formula & symmetry & functional & remark & result \\
\hline
weberite-type Gd$_{3}$NbO$_{7}$ & Cmcm & r2SCAN & the magnetic order is undecided & net magnetic moment 0.00 μB per formula unit \\
GdGaO3 & Pm-3m & TPSSh & another spin order may be lower & magnetic moment 7.0 μB per formula unit \\
Sr$_{3}$Mn$_{2}$O$_{8}$ & R$\bar{3}$m & PBEsol & other calculations of this phase find no net moment & net magnetic moment 4.00 μB per formula unit \\
CrFeB$_{4}$ & P6/mmm & HSEsol & doubtful: it relaxed to a cell whose proportions differ from the given one's by over 8%; another spin order may be lower & net magnetisation 5.74 μB per formula unit \\
Ni$_{2}$GeO$_{4}$ & Pnma & r2SCAN+U & - & magnetic moment 0.00 μB per formula unit \\
Cr$_{2}$MnB$_{2}$ & P4/mbm & r2SCAN & - & total magnetic moment 0.00 μB per formula unit \\
NiIrGe$_{2}$ & Pmn2$_{1}$ & r2SCAN & - & magnetic moment 0.00 μB per formula unit \\
C15 NbCo$_{2}$ & - & r2SCAN & - & net magnetisation per formula unit 3.34 μ_B \\